Calculated properties

When an arsenic atom occupying a selenium lattice site in ordered BeTe0.5Se0.5 in I-42d, #122 is calculated with r2SCAN with HSE06 band edges, the emission linewidth at 300 K for electron capture by the 0 charge state is 0.28 eV.
When Sb vacancy in ZnAlSbTe in R3m is calculated with r2SCAN+rVV10 with HSE06 band edges (remark: further charges may be stable), the 300 K emission peak width (FWHM) for capture of a VBM hole by the -3 charge state is 0.23 eV.
We ran r2SCAN with HSE06 band edges on a titanium-on-magnesium antisite in LiNbO3-type MgTiO3 and found that its 300 K emission peak width (FWHM) for capture of a VBM hole by the +1 charge state is 0.57 eV.
When a tin atom occupying a hafnium lattice site in monoclinic HfO2 in P2_1/c, #14 is calculated with r2SCAN with HSE06 band edges (remark: further charges may be stable), the 300 K emission peak width (FWHM) for capture of a VBM hole by the -2 charge state is 0.64 eV.
We ran r2SCAN with HSE06 band edges on a nitrogen atom occupying an oxygen lattice site in calcium ferrite-type SrIn2O4 (on the 4c site with fractional coordinates (0.29, 0.25, 0.83)) and found that its 300 K emission peak width (FWHM) for capture of a VBM hole by the -1 charge state is 0.49 eV.
When a carbon atom occupying a nitrogen lattice site in ordered Sc0.25Ga0.75N in Cm, #8 (Wyck. 2a, frac. coords. 0.31 0 0.3) is calculated with HSE, the emission linewidth at 300 K for electron capture by the 0 charge state is 0.50 eV.
We ran r2SCAN with HSE06 band edges on a phosphorus atom occupying a silicon lattice site in Ag2ZnSiS4 in Pc, #7 (remark: further charges may be stable) and found that its 300 K emission peak width (FWHM) for capture of a VBM hole by the -1 charge state is 0.44 eV.
We ran r2SCAN with HSE06 band edges on interstitial nitrogen in Ti3O3N2 in Cmcm, #63 (remark: further charges may be stable) and found that its 300 K emission peak width (FWHM) for capture of a VBM hole by the -1 charge state is 0.57 eV.
When a nickel atom occupying a scandium lattice site in Sc2O2S in P6_3/mmc, #194 is calculated with r2SCAN with HSE06 band edges, the 300 K emission peak width (FWHM) for capture of a VBM hole by the -2 charge state is 0.52 eV.
We ran HSE on interstitial yttrium in Y6MoO12 in R-3, #148 (remark: further charges may be stable) and found that its 300 K emission peak width (FWHM) for capture of a VBM hole by the +2 charge state is 0.68 eV.
We ran r2SCAN with HSE06 band edges on a zirconium atom occupying an yttrium lattice site in orthorhombic Y2W3O12 and found that its 300 K emission peak width (FWHM) for capture of a VBM hole by the 0 charge state is 0.50 eV.
When Bi on Ag's site in AgBi4F13 in I-4 is calculated with r2SCAN with HSE06 band edges (remark: further charges may be stable), the 300 K emission peak width (FWHM) for capture of a VBM hole by the +1 charge state is 0.75 eV.
When interstitial nitrogen in SrMg2N2 in P-3m1, #164 is calculated with r2SCAN with HSE06 band edges, the 300 K emission peak width (FWHM) for capture of a VBM hole by the -1 charge state is 0.60 eV.
When a chlorine-on-fluorine antisite in PbFCl-type SrClF is calculated with r2SCAN with HSE06 band edges (remark: further charges may be stable), the emission linewidth at 300 K for electron capture by the +1 charge state is 0.70 eV.
When an iron atom occupying an aluminum lattice site in AlN is calculated with HSE, the 300 K emission peak width (FWHM) for capture of a VBM hole by the -1 charge state is 0.59 eV.
When tantalum at an interstitial site in monoclinic ZrO2 is calculated with HSE (remark: further charges may be stable), the emission linewidth at 300 K for electron capture by the +5 charge state is 0.68 eV.
We ran r2SCAN with HSE06 band edges on a titanium atom occupying a tantalum lattice site in Sr2CoTaO6 in Fm-3m, #225 (remark: further charges may be stable) and found that its emission linewidth at 300 K for electron capture by the 0 charge state is 0.48 eV.
We ran DD-RSH-CAM on Ti on Al's site in YAG (Y3Al5O12) in Ia-3d (site 16a at 0 0 0) and found that its 300 K emission peak width (FWHM) for capture of a VBM hole by the 0 charge state is 0.80 eV.
When a niobium atom occupying a tellurium lattice site in beta-TeO2 in Pbca, #61 is calculated with r2SCAN+rVV10 with HSE06 band edges (remark: further charges may be stable), the 300 K emission peak width (FWHM) for capture of a VBM hole by the -1 charge state is 0.54 eV.
When a vacancy on the arsenic sublattice in MgBeSn2As4 in I-4, #82 is calculated with r2SCAN+rVV10 with HSE06 band edges, the emission linewidth at 300 K for electron capture by the 0 charge state is 0.27 eV.
We ran r2SCAN with HSE06 band edges on B on C's site in Al2CS in I-42d and found that its 300 K emission peak width (FWHM) for capture of a VBM hole by the -1 charge state is 0.41 eV.
We ran HSE on a terbium atom occupying a lead lattice site in tetragonal PbTiO3 (remark: further charges may be stable) and found that its 300 K emission peak width (FWHM) for capture of a VBM hole by the 0 charge state is 0.62 eV.
When La on Ca's site in Ca4Nb2O9 in P21/c (site 4e at 0.29 0.5 0.77) is calculated with r2SCAN with HSE06 band edges (remark: further charges may be stable), the 300 K emission peak width (FWHM) for capture of a VBM hole by the 0 charge state is 0.64 eV.
We ran r2SCAN+rVV10 with HSE06 band edges on a sulfur atom occupying a phosphorus lattice site in monoclinic GeP (4i position, fractional coordinates 0.04, 0, 0.33) (remark: further charges may be stable) and found that its 300 K emission peak width (FWHM) for capture of a VBM hole by the -1 charge state is 0.32 eV.
When a chlorine atom occupying a fluorine lattice site in AlF3 in P4/nmm, #129 (on the 8j site with fractional coordinates 0.12, 0.12, 0.09) is calculated with r2SCAN with HSE06 band edges, the emission linewidth at 300 K for electron capture by the +1 charge state is 0.83 eV.
When a vacancy on the oxygen sublattice in AlTaO4 in C2/m, #12 (4i position, fractional coordinates 0.14, 0, 0.03) is calculated with r2SCAN with HSE06 band edges (remark: further charges may be stable), the 300 K emission peak width (FWHM) for capture of a VBM hole by the +1 charge state is 0.80 eV.
We ran r2SCAN+rVV10 with HSE06 band edges on interstitial S in AlPS4 in P-42c and found that its 300 K emission peak width (FWHM) for capture of a VBM hole by the -2 charge state is 0.44 eV.
When P on In's site in In7AlP8 in F-43m (site 4a at 0 0 0) is calculated with r2SCAN+rVV10 with HSE06 band edges (remark: further charges may be stable), the 300 K emission peak width (FWHM) for capture of a VBM hole by the +1 charge state is 0.28 eV.
When interstitial nitrogen in alpha-Si3N4 in P31c, #159 is calculated with r2SCAN with HSE06 band edges, the emission linewidth at 300 K for electron capture by the +1 charge state is 0.63 eV.
When a fluorine atom occupying a sulfur lattice site in SiS2 in P2_1/c, #14 (4e site (0.25, 0.14, 0.49)) is calculated with r2SCAN+rVV10 with HSE06 band edges, the 300 K emission peak width (FWHM) for capture of a VBM hole by the 0 charge state is 0.59 eV.
We ran HSE on a niobium atom occupying a titanium lattice site in ordered Hf0.75Ti0.25O2 in P-1, #2 (remark: further charges may be stable) and found that its 300 K emission peak width (FWHM) for capture of a VBM hole by the 0 charge state is 0.66 eV.
When a cerium atom occupying a magnesium lattice site in MgTa2O6 in Pbcn, #60 is calculated with r2SCAN with HSE06 band edges, the 300 K emission peak width (FWHM) for capture of a VBM hole by the +1 charge state is 0.71 eV.